| compound | space group | system | functional | remark | result |
|---|---|---|---|---|---|
| SnO2(100) (P4_2/mnm) covered by BaCl2(100) (Pnma) | - | - | r2SCAN+rVV10 | - | work of separation 0.915 J m⁻²; minimum atom–atom distance between film and substrate 2.53 Å; interface dipole potential -0.890 eV |
| orthorhombic Ba2Pd3As3 | Immm, No. 71 | - | DFT (r2SCAN) | - | ρλ figure of merit along the worst transport axis 42.0 ×10⁻¹⁶ Ω m² |
| orthorhombic WIrO4 | Cmmm, No. 65 | - | DFT (PBEsol) | - | polycrystalline longitudinal elastic wave velocity v_l 6.108 km/s; transverse sound velocity v_t of the polycrystalline aggregate 2.894 km/s; elastic-constant Debye temperature T_D 437.2 K |
| tetragonal Fe3Co4Ga(100) surface | P4/mmm, No. 123 | FeCo2Ga-terminated, with Fe2Co2 beneath and, on the other side, Fe2Co2-terminated, with FeCo2Ga beneath | DFT (r2SCAN) | - | mean surface energy γ 2.50 J m⁻²; mean tensile surface stress averaged over in-plane directions 2.3 N/m |
| orthorhombic C5H9NO2 | P2_12_12_1, No. 19 | - | r2SCAN+rVV10 | - | calculated E_g (direct) 5.54 eV |
| rhombohedral KAl(CO3)2 | R-3, No. 148 | - | hybrid DFT (HSE06) | - | calculated bandgap 6.8 eV |
| orthorhombic Ba2SrIn3 | Cmmm, No. 65 | - | DFT (r2SCAN) | - | average Bader volume per Ba atom 31.4 Å3; average Bader volume per Sr atom 22.0 Å3; average Bader volume per In atom 45.7 Å3 |
| Na3WO3F3 | R3 | +2.4% uniaxial strain along [0001] | DFT (PBEsol) | - | strain energy per atom 1.272 meV/atom; uniaxial stress (+ tensile, − compressive) 1.280 GPa |
| tetragonal YTiGe | I4/mmm, No. 139 | - | DFT (r2SCAN) | - | formation enthalpy -0.8 eV atom⁻¹ |
| triclinic PuSe2Cl4 | P-1, No. 2 | - | r2SCAN+rVV10 | - | EFG V_zz (Se) 38.0 ×10²¹ V/m²; Se-site field-gradient asymmetry parameter 0.54 |
| hexagonal Ti6RuSn2 | P-62m, No. 189 | - | DFT (r2SCAN) | - | formation enthalpy -0.4 eV atom⁻¹ |
| tetragonal La5Sn2Sb | I4/mcm, No. 140 | - | DFT (r2SCAN) | - | per-atom electron population of the occupied Sn(5p) states 2.8; centroid of the occupied Sn 5p PDOS (E_F = 0) -1.75 eV; per-atom electron population of the occupied Sb(5s) states 1.5; centroid of the occupied Sb 5s PDOS (E_F = 0) -9.30 eV; per-atom electron population of the occupied Sb(5p) states 3.7; centroid of the occupied Sb 5p PDOS (E_F = 0) -2.59 eV |
| tetragonal NbPd2Zn | P4/mmm, No. 123 | - | DFT (r2SCAN) | - | calculated bandgap 0.0 eV |
| orthorhombic TaW2MoAs4 | Amm2, No. 38 | - | DFT (LDA) | - | density of electronic states g(E) within roughly 0.2 eV on either side of the Fermi level 0.410 states/eV per atom |
| wolframite-type FeNbO4 | - | at 600 K | r2SCAN+U | - | κ_ph ∥ a 4.5 W m⁻¹ K⁻¹; κ_lat (b axis) 3.0 W m⁻¹ K⁻¹; lattice part of the thermal conductivity along c 5.0 W m⁻¹ K⁻¹ |
| NiBiAs | P21/c | - | DFT (r2SCAN) | - | unscreened intraband plasma energy 4.17 eV; minimum unscreened plasma energy over polarizations 3.96 eV; energy of the lowest plasmon mode 17.64 eV; absorptance averaged over the solar spectrum in the opaque limit 38 %; visible light transmittance of a 10 nm film 14 %; hyperbolic bandwidth 0.00 eV |
| tetragonal B2AsP | P-4m2, No. 115 | - | MS2 | - | calculated bandgap 1.5 eV |
| tetragonal LiCuAl2Te4 | I-4, No. 82 | - | DFT (r2SCAN) | - | m_h* (harmonic average over directions) 0.449 m_0 |
| hexagonal NbCo3Ge2 | P6_3/mmc, No. 194 | - | MACE-MPA-0 (machine-learned potential) | - | lowest optical phonon frequency at Γ (imaginary shown as negative) 73.16 1/cm |
| B2CS | I-42d | - | hybrid DFT (HSE06) | - | electron effective mass 0.35 m_0 |
| trigonal TaNbW2Co8 | P3m1, No. 156 | - | MS1 | - | density of electronic states g(E) within roughly 0.4 eV on either side of the Fermi level 1.293 states/eV per atom |
| Y8CSe3S4 | R-3m | - | DFT (r2SCAN) | - | nearest-neighbour Y–C distance 2.55 Å; nearest-neighbour Y–S distance 2.72 Å; nearest-neighbour Y–Se distance 2.86 Å |
| amorphous Al67B33 oxynitride with 24% N | - | - | r2SCAN+rVV10 | a learned potential made the glass | harmonic vibrational heat capacity per unit mass at 500 K 1.08 J/(g K); harmonic vibrational heat capacity per unit mass at 600 K 1.15 J/(g K) |
| orthorhombic YCoB2 | Pnma, No. 62 | - | DFT (r2SCAN) | - | energy separation to the next valence band of the same spin 0.15 eV |
| orthorhombic Ba3Pd4As4 | Pmmm, No. 47 | - | phonons alone in r2SCAN, at 300 K | - | r2SCAN electron mean free path at 300 K, including any spin-orbit correction 6.8 nm; resistivity due to electron-phonon scattering at 300 K 46.80 μΩ-cm |
| TcIBr3 | Cc | - | r2SCAN+rVV10 | - | mean Bader effective charge Q_B of Tc 1.27 e; mean Bader effective charge Q_B of I -0.15 e; mean Bader effective charge Q_B of Br -0.37 e |
| cubic UPt4Au | F-43m, No. 216 | - | DFT (r2SCAN) | - | E above hull 0.0 meV/atom; E_coh 5.95 eV atom⁻¹; density ρ 18.83 g/cm³; heat of formation with spin-orbit effects included -0.663 eV atom⁻¹ |
| monoclinic LiTlHPO3 | C2, No. 5 | free carriers (electrons) | HSE06+SOC | - | Seebeck coefficient at 600 K and a carrier concentration of 1e+18 cm⁻³ -755 μV/K; Seebeck coefficient at 600 K and a carrier concentration of 1e+19 cm⁻³ -557 μV/K; Seebeck coefficient at 600 K and a carrier concentration of 1e+20 cm⁻³ -359 μV/K; Seebeck coefficient at 600 K and a carrier concentration of 1e+21 cm⁻³ -164 μV/K |
| La2PdCuGe2 | P-6m2 | - | LAK | - | formation enthalpy -0.8 eV atom⁻¹ |
| trigonal Ba3SrTe2O9 | P-3m1, No. 164 | - | DFT (r2SCAN) | - | wavelength of the dip in R(λ) 520 nm; reflectivity at the bottom of the spectral dip 6 % |
| Pt2Si3(0001) (P6_3/mmc) contact to CaMg2As2(0001) (P-3m1), coincidence cell 2 | - | - | r2SCAN+rVV10 with HSE06 band edges | this method failed a lab check: a barrier's change between two metals on one substrate | n-type barrier height 0.380 eV; p-type barrier height 1.46 eV |
| zinc blende BN | - | diffusion of interstitial Cr, charge state +2, unpaired electrons: 2 | DFT (r2SCAN) | - | E_m (3D) 2.30 eV |